HSE run on Ag2TiInO4 in C2/m (remark: not the ground state) finished: cell volume V = 222.4 Å³, number of formula units Z = 2
PET-OMat-S (machine-learned potential) run on In5P4Sb in I-4 finished: volume of the conventional unit cell = 564.2 Å³, number of formula units Z = 2
HSE run on Mo5RuAgAl in Pmm2 finished: cell volume V (Z = 1) = 120.8 Å³
r2SCAN+rVV10 run on KSiF5·H2O in Cmme finished: unit cell volume = 456.4 Å³, number of formula units Z = 4